Simulation summary

| crystal | space group | system | functional | density of states within about 0.4 eV of the Fermi energy [states/eV per atom] |
|---|---|---|---|---|
| Al (aluminum) | I4/mmm | Ir(Al) defect, 1.56% Ir substitution | v2-sregTM | 0.375 |